Computed values

| Compound | Space group | Case | Method | Remark | Result |
|---|---|---|---|---|---|
| In$_4$Te$_3$ (tetraindium tritelluride) | Pnnm, #58 | n-type conduction | HSE06+SOC | - | highest power factor normalised by the relaxation time at 300 K 10 ×10¹⁰ W/(m K² s); highest power factor normalised by the relaxation time at 600 K 31 ×10¹⁰ W/(m K² s); highest power factor normalised by the relaxation time at 900 K 50 ×10¹⁰ W/(m K² s) |
| montroydite (mercury(II) oxide) | - | n-type conduction | HSE06+SOC | - | highest power factor normalised by the relaxation time at 300 K 9.3 ×10¹⁰ W/(m K² s); highest power factor normalised by the relaxation time at 600 K 22 ×10¹⁰ W/(m K² s); highest power factor normalised by the relaxation time at 900 K 36 ×10¹⁰ W/(m K² s) |
| Hf$_2$O$_5$Se$_2$Y$_2$ | I4/mmm, #139 | hole-type charge carriers | r2SCAN+SOC | - | largest ratio of power factor to scattering time at 900 K with a thermopower of at least 100 μV/K in magnitude 12 ×10¹⁰ W/(m K² s) |
| BeMgS$_2$ | Cm, #8 | n-type conduction | HSE06+SOC | - | highest power factor normalised by the relaxation time at 300 K 9.4 ×10¹⁰ W/(m K² s); highest power factor normalised by the relaxation time at 600 K 25 ×10¹⁰ W/(m K² s); highest power factor normalised by the relaxation time at 900 K 42 ×10¹⁰ W/(m K² s) |
| C$_6$H$_4$N$_{10}$S$_2$Zn | C2/c, #15 | n-type conduction | r2SCAN+SOC | The undoped crystal's own electrons and holes change the coefficient by 10 μV/K or more up to 10¹⁸ per cm³ at 900 K, and the second set's often at heavier doping and lower temperature too. Those values hang on the gap, and on giving electrons and holes the same relaxation time. r2SCAN usually makes a gap too narrow. HSE06 gives these bands a gap of 2.39 eV | highest power factor normalised by the relaxation time at 300 K 4.3 ×10¹⁰ W/(m K² s); highest power factor normalised by the relaxation time at 600 K 5.1 ×10¹⁰ W/(m K² s); highest power factor normalised by the relaxation time at 900 K 4.3 ×10¹⁰ W/(m K² s) |
| RbBrO3 | R3m | electrons | r2SCAN+SOC | - | highest power factor normalised by the relaxation time at 300 K 6.1 ×10¹⁰ W/(m K² s); highest power factor normalised by the relaxation time at 600 K 22 ×10¹⁰ W/(m K² s); highest power factor normalised by the relaxation time at 900 K 43 ×10¹⁰ W/(m K² s) |
| AgO$_5$TiV | C2/c, #15 | n-type conduction | r2SCAN+SOC | - | highest power factor normalised by the relaxation time at 300 K 7.9 ×10¹⁰ W/(m K² s); highest power factor normalised by the relaxation time at 600 K 20 ×10¹⁰ W/(m K² s); highest power factor normalised by the relaxation time at 900 K 28 ×10¹⁰ W/(m K² s) |
| AlTe (aluminum monotelluride) | P6$_3$/mmc, #194 | hole-type charge carriers | r2SCAN+SOC | The undoped crystal's own electrons and holes change the coefficient by 10 μV/K or more up to 10¹⁸ per cm³ at 900 K, and the second set's often at heavier doping and lower temperature too. Those values hang on the gap, and on giving electrons and holes the same relaxation time. r2SCAN usually makes a gap too narrow. HSE06 gives these bands a gap of 1.38 eV | highest power factor normalised by the relaxation time at 600 K 11 ×10¹⁰ W/(m K² s) |